Computed values

At the r²SCAN level, Cu3Au4Al2 (C2/m) shows a distance to the convex hull of 16 meV per atom, a cohesive energy (E_coh) of 3.84 eV/atom, a Fermi-level density of states of 0.27 per eV per atom, a γ_band of 5.76 mJ/(mol K²), a density of 12.9 g/cc and an E_form (SOC) of -0.238 eV/atom.
At the r²SCAN level, hexagonal SnPtLa (P-62m) shows a distance to the convex hull of 0.0 meV per atom, a cohesive energy (E_coh) of 5.45 eV/atom, a Fermi-level density of states of 0.27 per eV per atom, a γ_band of 1.89 mJ/(mol K²), a density of 10.48 g/cc and an E_form (SOC) of -1.141 eV/atom.